{"formula": "LiGaSi2O6", "sg": "C2/c", "case": "electrons", "xc": "HSE06 with spin–orbit coupling", "Seebeck coefficient (1e+18 cm⁻³ doping, 600 K) [μV K⁻¹]": -480, "Seebeck coefficient (1e+19 cm⁻³ doping, 600 K) [μV K⁻¹]": -286, "Seebeck coefficient (1e+20 cm⁻³ doping, 600 K) [μV K⁻¹]": -115}